When ErPmNa2Te4 (P2/m) is calculated with r²SCAN+rVV10, the shortest Er–Te distance is 3.07 Å, the shortest Pm–Te distance is 3.14 Å and the shortest Na–Te distance is 3.18 Å. We ran r2SCAN on Ta3TiMo5 (Cm) and found that its average nearest-neighbor distance around Ti (CN = 14) is 2.965 Å and its average nearest-neighbor distance around Ta (CN = 14) is 2.968 Å. When Sr2Ni3ZnAs4 (P-4m2) is calculated with r2SCAN, the arsenic 4p occupation number per atom is 4.1 and the occupied As 4p band center relative to the Fermi level is -3.75 eV. When Pt9Fe2W (P4/mmm) is calculated with r2SCAN, the computed Eg is 0.00 eV. We ran r²SCAN+rVV10 shifted to the HSE06 gap on C6H8O5 (P2/c) and found that its long-wavelength refractive index is 1.75, its electronic part of the relative permittivity (εel) is 3.08, its 589 nm refractive index is 1.80, its long-wavelength refractive-index anisotropy is 0.337, its birefringence (λ = 589 nm) is 0.383 and its V-number is 23. When C11H18Cl3N3O3 (Pc) is calculated with r²SCAN+rVV10 shifted to the HSE06 gap, the long-wavelength refractive index is 1.63, the electronic part of the relative permittivity (εel) is 2.67, the 589 nm refractive index is 1.65, the long-wavelength refractive-index anisotropy is 0.115, the birefringence (λ = 589 nm) is 0.123 and the V-number is 52. We ran r²SCAN + spin-orbit coupling on CrCaKBr6 (P-31c) and found that its orbital magnetic moment of chromium with spins along c is 0.012 μ_B, its orbital magnetic moment of bromine with spins along c is 0.002 μ_B, its m_orb(Cr) for M ∥ [1 −1 0] is 0.014 μ_B and its m_orb(Br) for M ∥ [1 −1 0] is 0.002 μ_B. We ran r²SCAN+rVV10 on I-42d CdSnP2(100) on F-43m CdS(100), fit 2 and found that its minimum film–substrate interatomic distance is 2.49 Å. When Al2CuPtRu2 (C2) is calculated with PET-OMat-S (machine-learned potential), the B0 is 192 GPa. When BiPd6Sc12 (Im-3) is calculated with r2SCAN, the ħω_p (intraband, unscreened) is 1.69 eV, the position of the lowest plasmon resonance is 12.55 eV, the solar absorptance αs (opaque) is 45 %, the T_lum (film thickness 10 nm) is 27 % and the mean interband ε″ (800–2500 nm) is 40. We ran r2SCAN on a (10-11) slab of ordered GeTe0.5Se0.5 (R-3m) (half a plane of Se termination above Ge) and found that its isotropic surface stress f (tensile positive) is 0.1 N/m. We ran r2SCAN on Zn11ZrMg (C2/m) and found that its ρλ along the worst axis is 20.5 ×10⁻¹⁶ Ω m². We ran r2SCAN on IrZr6Ge2 (P-62m) and found that its g(EF) is 1.11 per eV per atom. We ran HSE06 on substitutional Y on the Zr site (Y_Zr) in a-O-Zr-Si (16.7 at.% Zr and 16.7 at.% Si, balance O) (site-averaged) (remark: this method missed its lab check; a learned potential made the glass; only 1 of 6 sites gave a value) and found that its vertical charge transition level above the VBM, charge -1 to 0 is 0.12 eV and its vertical CTL (-1 → 0) depth from the CBM is 5.56 eV. When AlMnSi (Pnma) is calculated with r2SCAN, the maximum polar LO phonon wavenumber is 520 1/cm. We ran r2SCAN on Pd3IrLa2Si4 (P-4m2) and found that its EFG Vzz (La) is 2.57 ×10²¹ V/m², its ηQ(La) is 1, its absolute value of the nuclear quadrupole coupling constant of lanthanum is 12.8 MHz and its highest La NQR frequency is 2.45 MHz. We ran r2SCAN on Cu4NiHf (F-43m) and found that its Fermi-level DOS projected onto Hf 5d orbitals (per eV per Hf atom) is 0.52, its Fermi-level DOS projected onto Ni 3d orbitals (per eV per Ni atom) is 0.27 and its Fermi-level DOS projected onto Cu 3d orbitals (per eV per Cu atom) is 0.13. We ran r2SCAN on InPt4La2Si3 (P-4m2) and found that its density of states N(E) averaged over approximately EF ± 0.4 eV is 0.488 states/eV per atom. When K3Sm2HoTe6 (C2/m) is calculated with r²SCAN+rVV10, the effective mass of holes in the b direction is 0.38 mₑ, the hole effective mass along [100] is 0.38 mₑ and the hole effective mass mh* normal to the (001) plane is 2.1 mₑ. When substitutional P on the S site (P_S) in PaRbS3 (Pm-3m) is calculated with r²SCAN+rVV10 with HSE06 band edges, the emission FWHM at room temperature for electron capture in charge state 0 is 0.35 eV. When substitutional Mo on the P site (Mo_P) in CuPN2 (I-42d) (6.25% Mo substitution) is calculated with PBEsol, the total magnetic moment per cell is 1 μ_B. When FrAgO (I4/mmm) is calculated with r²SCAN+rVV10, the E_form is -0.83 eV per atom. When cubic double perovskite barium magnesium tungstate is calculated with HSE06, the computed Eg is 4.42 eV. We ran PBEsol on AlCoSr2 (R3m) and found that its B0 is 25 GPa. When a 2D sheet of PbIn2F4 (I4/mmm) (layer count 2) is calculated with rVV10, the surface electron affinity (EA) is 3.34 eV. We ran r²SCAN with HSE06 band edges on a S-on-P antisite (S_P) in In2CuPS2 (I-4m2) (growth conditions most conducive to defect formation) and found that its defect formation energy ΔHD,q (q = +1, EF = EV) is -0.54 eV and its defect formation energy ΔHD,q (q = 0, EF = EV) is 0.43 eV. When In3Se4 (R-3m) (temp. 300 K) is calculated with r²SCAN+rVV10 (remark: metallic, and in good metals electrons carry most of the heat; the lattice part leaves out scattering by electrons, so may be too high), the electronic part of the thermal conductivity (WF law, r2SCAN, 300 K) is 7.4 W/m-K, the phonon thermal conductivity is 0.88 W/m-K, the lattice thermal conductivity without isotope scattering is 0.89 W/m-K, the phonon thermal conductivity for a grain size of 100 nm is 0.77 W/m-K, the lattice thermal diffusivity is 0.55 mm²/s, the isochoric heat capacity Cv is 1.59 MJ/(m³ K) and the heat-capacity-weighted relative anharmonic linewidth (% of phonon frequency) is 4.2. When SrCaI4 (P2/m) is calculated with r²SCAN+rVV10 shifted to the HSE06 gap, the refractive index along a* (λ = 589 nm) is 1.94, the refractive index n along [010] at λ = 589 nm is 1.95 and the n (E ∥ c, λ = 589 nm) is 1.96. We ran r2SCAN on Zn3Sc (Cmcm) and found that its ρλ along the worst axis is 18.1 ×10⁻¹⁶ Ω m². We ran r²SCAN shifted to the HSE06 gap on Nd2CuS2O14Te2 (P-1) and found that its long-wavelength refractive index is 1.77, its electronic part of the relative permittivity (εel) is 3.12, its 589 nm refractive index is 1.79, its long-wavelength refractive-index anisotropy is 0.081, its birefringence (λ = 589 nm) is 0.089 and its V-number is 55. We ran MACE-MPA-0 (machine-learned potential) on Ca2HfO4 (I4/mmm) and found that its atomic volume is 14.4 Å^3/atom. We ran r²SCAN+rVV10 on AcSeI (P4/nmm) and found that its atomic volume is 37.5 Å^3/atom.